Computed values

Mg<sub>3</sub>Pd<sub>4</sub>Si [P4/mmm, tetragonal] | r2SCAN+rVV10 | unit cell volume 120.9 Å³ | number of atoms in the cell 8